We ran a learned potential, quasi-harmonic to first order, at constant pressure, on a structure that the potential relaxed and DFT didn't on IrTaSi (Pnma) and found that its Cp at 300 K (MLIP) is 67.2 J/(mol K).